| formula | space group | method | HSE06 bandgap pressure coefficient dE_g/dP [meV per GPa] |
|---|---|---|---|
| K₂NaSe₂Br | P6₃/mmc, No. 194 | HSE06, on r2SCAN+rVV10's cells | 38.0 |
| K3Au3Sb2 | R-3m | HSE06, on r2SCAN's cells | -95.9 |